Computed values

r2SCAN+rVV10 gives Mo8C15O8N3Cl16 (space group C2) a ΔHf of -0.93 eV/atom.
r2SCAN+rVV10 predicts that CuPt-ordered In2AsP (space group R3m) has a ΔHf of -0.35 eV/atom.
MS2 gives NaCrSi2O6 (space group C2/c) a ΔHf of -2.61 eV/atom.
DFT-r2SCAN predicts that Fe4MnCoPt4Ni2 (space group P4mm, No. 99) has a ΔHf of -0.24 eV/atom.
DFT-r2SCAN gives Ti3Re (space group Fm-3m, No. 225) a ΔHf of -0.23 eV/atom.
DFT-r2SCAN predicts that Ga3AlPN2As (space group Pm) has a ΔHf of -0.50 eV/atom.
DFT-r2SCAN predicts that Y2RuGeSi (space group C2/m) has a ΔHf of -0.85 eV/atom.
DFT-HSE06 gives ZnCd4S4Se (space group P1, No. 1) a ΔHf of -0.77 eV/atom.
SevenNet-0 (machine-learned potential) predicts that Ba3Sr4O7 (space group Immm, No. 71) has a ΔHf of -2.64 eV/atom.
DFT-r2SCAN gives BiIn4Te3 (space group I4/mmm, No. 139) a ΔHf of -0.32 eV/atom.
DFT-r2SCAN gives CrNi6In (space group P4/mmm, No. 123) a ΔHf of -0.01 eV/atom.
r2SCAN+rVV10 predicts that a random solid solution of PtxTi1−xSe2 (x = 0.857) (space group P-3m1, No. 164) has a ΔHf of -0.54 eV/atom.